Simulation summary

We ran DFT (PBEsol) on MnMo2TiV4 (Pmmn, No. 59) and found that its unit cell volume is 217.1 Å³, its number of atoms in the cell is 16 and its volume per atom is 13.57 Å³.
When Na4S3Se (P3m1, No. 156) is calculated with HSE06 hybrid DFT, the conventional cell volume is 185.1 Å³ and the number of formula units Z is 1.
When Ca2Mn3O8 (C2/m, No. 12) is calculated with r2SCAN+U+rVV10, the volume of the unit cell is 297.2 Å³, the number of atoms in the cell is 26 and the volume per atom is 11.43 Å³.
We ran r2SCAN meta-GGA on Ba2FeO6Sc (Fm-3m, No. 225) (remark: not the ground state) and found that its unit cell volume (40 atoms) is 510.4 Å³.
When Bi2Pt3Sb (Cmcm, No. 63) is calculated with r2SCAN+rVV10, the unit cell volume is 529.7 Å³, the number of atoms in the cell is 24 and the volume per atom is 22.07 Å³.
We ran PET-OMat-S (machine-learned potential) on Na2AcYTe2S2 (P2/m) and found that its volume of the unit cell (8 atoms) is 248.3 Å³.
We ran r2SCAN meta-GGA on Cd2HgSe3 (Imm2) and found that its unit cell volume is 350.5 Å³ and its number of formula units Z is 2.
We ran r2SCAN+rVV10 on Cu4SrZn8 (I4/mmm, No. 139) and found that its unit-cell volume is 380.9 Å³ and its number of formula units Z is 2.